| formula | space group | theory | unit cell volume (Z = 2) [Å³] |
|---|---|---|---|
| AgGaSnS4 | I-4 | PET-OMAD-S (machine-learned potential) | 325.6 |